Task: estimate the DFT-r2SCAN result for kyanite (Al₂O₅Si).
Answer: average longitudinal optical (LO) phonon energy 104 meV

Q: What does r²SCAN+U give for NiO₁₁P₄ in P2₁/c, no. 14?
A: The K/μ is 1.10, the longitudinal acoustic velocity is 5.25 km/s, the transverse sound velocity is 3.36 km/s, the average elastic wave velocity vm is 3.69 km/s, the Debye characteristic temperature is 468 K and the κ_min is 1.2 W/(m K).

Q: What does r²SCAN with HSE06 band edges give for a praseodymium dopant on a bismuth site (Pr_Bi) in Ag₂BiSbSe₄ in Imma, no. 74 (in the growth that favours it most)?
A: The midgap formation energy is 0.22 eV.

Q: What does r²SCAN+SOC give for a neutral selenium vacancy defect (v_Se) (site 2 of 4) in Bi₄InSe₇ in P-3m1, no. 164 (36-atom cell, from the pure elements) (remark: doubtful: it includes the strain energy of another functional's geometry)?
A: The E_f is 0.7 eV.